Calculated properties

formula	space group	system	theory	remark	result
C2H6Hg2O6S2	C2/c	pressure: 3 GPa	r2SCAN+D3(BJ)	doubtful	hole mass (harmonic mean over directions) 1.408 m_e
BaIn2Sn2Sb2 (barium indium tin antimonide)	R-3m	(01-15) surface	DFT (r2SCAN)	-	surface energy 0.5 J/m²
Ag2BGaO4	I-4	V_O	r2SCAN with HSE06 band edges	further charges may be stable	transition level above valence band (+2/0) 1.31 eV; transition level below conduction band (+2/0) 0.76 eV
CsMnZrF7 (cesium manganese zirconium fluoride)	Cmcm	-	r2SCAN+U	-	electron effective mass 15.00 electron masses
intermetallic ScHfRhZn	P4mm	-	DFT (r2SCAN)	-	electrons per atom (filled shells, Zn 3d) 9.9; band centre from the Fermi level (filled shells, Zn 3d) -7.33 eV
SSb2Se2	P63mc	(0001) surface	r2SCAN+rVV10	-	surface energy 0.2 J/m²
C11H18F3NO3	P21/m	-	r2SCAN+rVV10 shifted to the HSE06 gap	-	refractive index at 589 nm (along b) 1.51; refractive index at 589 nm (at 35° from a) 1.52; refractive index at 589 nm (at 25° from c) 1.59
intermetallic La6In5Al	Immm	-	DFT (r2SCAN)	-	electrons per atom (filled shells, In 5p) 1.9; band centre from the Fermi level (filled shells, In 5p) -1.49 eV; electrons per atom (filled shells, Al 3p) 1.9; band centre from the Fermi level (filled shells, Al 3p) -1.39 eV
CeIn2GaI6	R3	-	r2SCAN+U	-	magnetisation 0.025 T
LiIrGe (lithium iridium germanide)	P4/nmm	-	DFT (r2SCAN)	-	plasma frequency 3.24 eV; rms Fermi velocity 5.76 ×10⁵ m/s; resistivity times mean free path 28.9 ×10⁻¹⁶ Ω m²; lowest plasma frequency 1.76 eV; highest plasma frequency 3.77 eV; resistivity times mean free path along best axis 22.0 ×10⁻¹⁶ Ω m²
HfZr2TaTe8 (hafnium zirconium tantalum telluride)	C2/m	-	MS-B86bl	doubtful: it includes the strain energy of another functional's geometry	formation energy -0.7 eV per atom
CsFeMoO5 (cesium iron molybdenum oxide)	Cmcm	-	hybrid DFT (HSE06)	-	calculated least direct gap 2.75 eV
AuCl2IK4	P2/m	-	DFT-PBEsol	-	formation energy -1.4 eV per atom
intermetallic Ba2Ag3Zn4Al	P-4m2	-	DFT (r2SCAN)	-	electrons per atom (filled shells, Ba 5p) 6.0; band centre from the Fermi level (filled shells, Ba 5p) -13.79 eV; electrons per atom (filled shells, Ag 4d) 9.9; band centre from the Fermi level (filled shells, Ag 4d) -5.14 eV; electrons per atom (filled shells, Zn 3d) 10; band centre from the Fermi level (filled shells, Zn 3d) -7.48 eV
Br2Cl2Rb2Sn	I4/mmm	-	r2SCAN+rVV10	-	electrons per atom (filled shells, Rb 4p) 6.0; band centre from the valence band top (filled shells, Rb 4p) -11.64 eV; electrons per atom (filled shells, Sn 5s) 1.9; band centre from the valence band top (filled shells, Sn 5s) -5.76 eV; electrons per atom (filled shells, Sn 5p) 1.5; electrons per atom (filled shells, Br 4p) 5.6
Fm-3m PtIn2(111) on R-3m PtTe(0001)	-	-	r2SCAN+rVV10	-	work of separation 0.94 J/m²; shortest distance across 2.84 Å; contact potential -0.59 eV